{"compound": "Zn6WTeN8", "space_group": "Pm", "method": "SevenNet-l3i5 (machine-learned potential)", "unit cell volume (16 atoms) [Å³]": 205.2}
{"compound": "triclinic CsCuInO18P6", "space_group": "P-1, triclinic", "method": "r²SCAN+U", "volume of the unit cell [Å³]": 396.6, "number of formula units Z": 1}
{"compound": "rhombohedral AlGeSe", "space_group": "R-3m, rhombohedral", "method": "r²SCAN+rVV10", "conventional cell volume (hexagonal axes) [Å³]": 435.8, "number of formula units Z": 6}
{"compound": "TiNi3", "space_group": "Fmmm", "method": "r²SCAN+rVV10", "unit cell volume [Å³]": 181.5, "number of formula units Z": 4}